DFT results

DFT (LDA) run on Cs2MgFeH6 (P-3m1) finished: unit cell volume (Z = 1) = 150.1 Å³, volume per atom = 15.01 Å³
r²SCAN+rVV10 run on BaTaNbO6 (Cm) finished: unit cell volume (Z = 2) = 278.2 Å³, volume per atom = 15.46 Å³
r²SCAN+U run on FeGa7Mo8O32 (Fmm2) finished: unit cell volume = 2045 Å³, number of formula units Z = 4
N12 run on Ni5CuIn4 (P4/mmm) finished: unit cell volume (Z = 1) = 142.0 Å³, volume per atom = 14.20 Å³
MACE-MPA-0 (machine-learned potential) run on ZrWSe5 (I4mm) finished: unit cell volume = 583.1 Å³, number of atoms in the cell = 14, volume per atom = 41.65 Å³
DFT (r2SCAN) run on PtMnPb2O6 (R-3) finished: unit cell volume (hexagonal axes) = 364.4 Å³, number of atoms in the cell = 30, volume per atom = 12.15 Å³
MACE-MPA-0+D3(BJ) (machine-learned potential) run on Ba2Y2Si2O (I4/mmm) finished: unit cell volume = 371.7 Å³, number of formula units Z = 2
DFT (r2SCAN) run on LaZnGa3 (I-4m2) finished: unit cell volume = 197.8 Å³, number of formula units Z = 2
r²SCAN+rVV10 run on GeWO4 (P2/c) finished: unit cell volume (Z = 2) = 162.5 Å³
DFT-PBEsol run on CoZn2Al6 (P-62m) finished: unit cell volume (9 atoms) = 133.2 Å³
DFT-PBEsol run on Hf3ZrNb2N6 (P-6m2) finished: unit cell volume = 133.5 Å³, number of formula units Z = 1, volume per atom = 11.12 Å³
DFT-PBEsol run on EuAgSF (P4/nmm) finished: unit cell volume (8 atoms) = 139.4 Å³, volume per atom = 17.43 Å³
Tersoff (force field) run on orthorhombic tridymite (SiO2) (C2221) finished: unit cell volume (24 atoms) = 376.9 Å³
DFT (r2SCAN) run on Zr2Re (P42/mnm) finished: unit cell volume (Z = 10) = 588.6 Å³, volume per atom = 19.62 Å³
DFT-PBEsol run on TiMo2Al (Ama2) finished: unit cell volume (Z = 4) = 242.3 Å³, volume per atom = 15.14 Å³
hybrid DFT (HSE06) run on ZrTiPdPtSi2 (I212121) finished: unit cell volume = 423.0 Å³, number of atoms in the cell = 24
MACE-MPA-0 (machine-learned potential) run on Ba2PbSnO6 (P4/mmm) finished: unit cell volume = 155.9 Å³, number of formula units Z = 1
PET-OMAD-S (machine-learned potential) run on Cs5K3S2Se2 (Cm) finished: unit cell volume = 996.8 Å³, number of formula units Z = 2
PET-OMat-S (machine-learned potential) run on CaVMnP2 (I-4m2) finished: unit cell volume = 167.8 Å³, number of atoms in the cell = 10
DFT-PBEsol run on CrCoNi2 (P4/mmm) (remark: doubtful) finished: unit cell volume (Z = 1) = 42.14 Å³
DFT (r2SCAN) run on TbNi2B6 (Immm) finished: unit cell volume (18 atoms) = 161.8 Å³, volume per atom = 8.990 Å³
DFT (r2SCAN) run on Rb (Im-3m) finished: unit cell volume (2 atoms) = 190.0 Å³
rVV10 run on WMoTe4 (P-6m2) finished: unit cell volume = 159.6 Å³, number of atoms in the cell = 6
r²SCAN+rVV10 run on La2RhSn4 (Amm2) finished: unit cell volume = 373.4 Å³, number of formula units Z = 2
PET-OMat-S (machine-learned potential) run on HfTiGe2 (Amm2) finished: unit cell volume = 140.5 Å³, number of atoms in the cell = 8
PET-OMAD-S+D3(BJ) (machine-learned potential) run on CsMgI3 (P63/mmc) finished: unit cell volume = 363.2 Å³, number of atoms in the cell = 10
DFT (r2SCAN) run on LuPd7 (Fm-3m) finished: unit cell volume (Z = 4) = 502.7 Å³
DFT (r2SCAN) run on Sr2BiGaO6 (P21/c) finished: unit cell volume = 260.8 Å³, number of formula units Z = 2
EAM (force field) run on Pt5Ni4Ag (P4/mmm) finished: unit cell volume (Z = 1) = 132.2 Å³
SevenNet-0 (machine-learned potential) run on Be2ZnCd3Te6 (P1) finished: unit cell volume = 359.6 Å³, number of formula units Z = 1
DFT-PBE run on Li2AuCl3 (P-3m1) finished: unit cell volume = 114.0 Å³, number of atoms in the cell = 6
EAM (force field) run on D022 TaAl3 finished: unit cell volume = 134.7 Å³, number of formula units Z = 2